First-principles data

1. Ga<sub>2</sub>Sn (I4/mmm): r²SCAN Drude plasma frequency 10.92 eV, r.m.s. Fermi speed 15.4 ×10⁵ m/s, ρ<sub>0λ</sub> product 6.63 ×10⁻¹⁶ Ω m², plasma frequency along the direction where it is lowest 9.42 eV, largest principal value of ω<sub>p</sub> 11.59 eV, resistivity–mean free path product along the best axis 5.95 ×10⁻¹⁶ Ω m²
2. body-centered cubic Sn: r²SCAN Drude plasma frequency 11.68 eV, r.m.s. Fermi speed 15.9 ×10⁵ m/s, ρ<sub>0λ</sub> product 5.85 ×10⁻¹⁶ Ω m²
3. Ba<sub>2</sub>AmMoO<sub>6</sub> (C2/m): r²SCAN+U Drude plasma frequency 0.41 eV, r.m.s. Fermi speed 1.94 ×10⁵ m/s, ρ<sub>0λ</sub> product 617 ×10⁻¹⁶ Ω m², plasma frequency along the direction where it is lowest 0.01 eV, largest principal value of ω<sub>p</sub> 0.53 eV, resistivity–mean free path product along the best axis 357 ×10⁻¹⁶ Ω m²
4. La<sub>12</sub>Zn<sub>5</sub>Sn (Immm): r²SCAN Drude plasma frequency 1.65 eV, r.m.s. Fermi speed 1.83 ×10⁵ m/s, ρ<sub>0λ</sub> product 35.9 ×10⁻¹⁶ Ω m², plasma frequency along the direction where it is lowest 1.57 eV, largest principal value of ω<sub>p</sub> 1.77 eV, resistivity–mean free path product along the best axis 31.5 ×10⁻¹⁶ Ω m²
5. Mg<sub>3</sub>Rh<sub>5</sub>Si<sub>6</sub> (Pmmn): r²SCAN Drude plasma frequency 3.70 eV, r.m.s. Fermi speed 6.08 ×10⁵ m/s, ρ<sub>0λ</sub> product 23.6 ×10⁻¹⁶ Ω m², plasma frequency along the direction where it is lowest 1.36 eV, largest principal value of ω<sub>p</sub> 5.60 eV, resistivity–mean free path product along the best axis 11.2 ×10⁻¹⁶ Ω m²
6. Dy<sub>8</sub>Rh<sub>5</sub>C<sub>12</sub> (C2/m): r²SCAN Drude plasma frequency 2.32 eV, r.m.s. Fermi speed 3.96 ×10⁵ m/s, ρ<sub>0λ</sub> product 38.5 ×10⁻¹⁶ Ω m², plasma frequency along the direction where it is lowest 1.64 eV, largest principal value of ω<sub>p</sub> 2.83 eV, resistivity–mean free path product along the best axis 27.5 ×10⁻¹⁶ Ω m²
7. Sr<sub>2</sub>Zn<sub>5</sub>Sn (Cmcm): r²SCAN Drude plasma frequency 3.28 eV, r.m.s. Fermi speed 3.87 ×10⁵ m/s, ρ<sub>0λ</sub> product 19.7 ×10⁻¹⁶ Ω m², plasma frequency along the direction where it is lowest 2.71 eV, largest principal value of ω<sub>p</sub> 3.75 eV, resistivity–mean free path product along the best axis 15.6 ×10⁻¹⁶ Ω m²
8. Ca<sub>7</sub>Ga<sub>3</sub>N<sub>2</sub> (Cmmm): r²SCAN Drude plasma frequency 2.99 eV, r.m.s. Fermi speed 4.18 ×10⁵ m/s, ρ<sub>0λ</sub> product 23.9 ×10⁻¹⁶ Ω m², plasma frequency along the direction where it is lowest 2.22 eV, largest principal value of ω<sub>p</sub> 3.42 eV, resistivity–mean free path product along the best axis 18.7 ×10⁻¹⁶ Ω m²